Calculated properties

BaNpO3 (space group Pnma), 237Np Mössbauer parameters by DFT-r2SCAN => Np Mössbauer shift δ (w.r.t. NpAl2) -9 mm/s
Ag2AlS3 (space group Imm2) by DFT-r2SCAN => interband imaginary permittivity ε″ at 3 eV 0.60, interband imaginary permittivity ε″ at 5 eV 5.1
Ce4SiBr6 (space group Pbam) by r²SCAN+U => Ce 5d partial density of states at the Fermi level per eV per Ce atom 0.67, Ce 4f partial density of states at the Fermi level per eV per Ce atom 0.10, Si 3p partial density of states at the Fermi level per eV per Si atom 0.031, Br 4p partial density of states at the Fermi level per eV per Br atom 0.025
SnGeO3 (space group P2_1/c), hole carriers by r²SCAN+SOC => (PF/τ)_max (300 K) 7.4 ×10¹⁰ W/(m K² s), (PF/τ)_max (600 K) 16 ×10¹⁰ W/(m K² s), (PF/τ)_max (900 K) 22 ×10¹⁰ W/(m K² s)
Ag2CdSiSe4 (space group I-42m), interstitial H (H_{i}), in the growth limit that most favours this defect by r²SCAN+rVV10 with HSE06 band edges => formation energy (E_F = E_g/2) 1.46 eV
DyAgSe2 (space group I4_1md) by DFT-r2SCAN => V_zz at the Ag nucleus 3.82 ×10²¹ V/m², EFG asymmetry parameter η at the Ag site 0.36
BaCoRhGe2 (space group I-4m2), (103) surface, ending in Rh over Ge by DFT-r2SCAN => vacuum work function 3.69 eV
BaAu (space group R-3m) by LAK => formation enthalpy -0.73 eV per atom
Mn3IrGe (space group P213), dilute Ga solute by DFT-r2SCAN (remark: it replaces Ge) => enthalpy of solution at saturation -0.08 eV, volume change ΔV 0.5 Å³ per solute atom
In9Al3O2 (space group P-3m1) by PET-OMat-S (machine-learned potential) => lowest zone-center optical phonon frequency (negative if imaginary) -38.45 1/cm
Sc5HfN6 (space group C2/m), ε = -1.5% along [100], all other strain components zero by DFT-PBEsol => density of electronic states g(E) within roughly 0.4 eV on either side of the Fermi level 0.119 states/eV per atom, strain energy per atom 3.822 meV/atom, uniaxial stress σ (positive in tension) -7.152 GPa
Zr2Mo3Co (space group R-3m) by DFT-r2SCAN => absolute value of the nuclear quadrupole coupling constant of molybdenum 2.78 MHz, maximum molybdenum nuclear quadrupole resonance (NQR) frequency 0.780 MHz, V_zz at the Co nucleus -4.20 ×10²¹ V/m², EFG asymmetry parameter η at the Co site 0.48, absolute value of the nuclear quadrupole coupling constant of cobalt 42.6 MHz, maximum cobalt nuclear quadrupole resonance (NQR) frequency 8.91 MHz
CaAl2O4 (space group R-3m) by DFT-r2SCAN => theoretical density 3.34 g/cm^3, cohesive energy (E_coh) 6.08 eV per atom; vs experimental value: CaAl2O4 (monoclinic, P21/c): density = 2982 kg/m³, or 2.982 g/cm³
Rb4Np3PuSe8 (space group R-3m) by r²SCAN+rVV10 => effective mass of electrons 7.30 m0
P63/m Nb3S4(10-10) on Fm-3m PbSe(100) by r²SCAN+rVV10 => d_min (film–substrate) 2.62 angstrom
BaPdTeO6 (space group P312), Pd vacancy by r²SCAN with HSE06 band edges (remark: further charges may be stable) => unpaired-electron count n_unp at a net charge of 0 0.00, unpaired-electron count n_unp at a net charge of -1 1, unpaired-electron count n_unp at a net charge of -2 0.00, unpaired-electron count n_unp at a net charge of -3 1, unpaired-electron count n_unp at a net charge of -4 0.00